- Sn$_3$IrSr$_3$ (C2/m): r2SCAN meta-GGA theoretical band gap with spin-orbit coupling 0.00 eV
- PtSm2BaO5 (P4/mbm, tetragonal): r2SCAN meta-GGA rms displacement at 298 K (O, c) 0.087 Å, rms displacement at 298 K (O, perpendicular to c) 0.093 Å
- AuCdFrS$_2$ (Cmme): r²SCAN+rVV10 mean Bader charge (Fr) 0.83 e, mean Bader charge (Cd) 0.88 e, mean Bader charge (Au) 0.01 e, mean Bader charge (S) -0.86 e
- 3C-SiC (F-43m), +4.5% biaxial strain in the (111) plane: DFT (PBEsol) lowest optical phonon at the zone centre (negative if imaginary) 692.7 cm⁻¹